CaMg5La4 (P2/m) by DFT-PBEsol (remark: doubtful: the cell and its end members may not have kept one structure) → energy of mixing from Ca3La2 and Mg3La2 in the R-3m structure -11.03 meV/atom